La2CrSbO7 in Imma, absolute temperature 600 K; r2SCAN+U; median free path (heat carriers): 12 nm; median speed (heat carriers): 3.2 km/s; median lifetime (heat carriers): 3.2 ps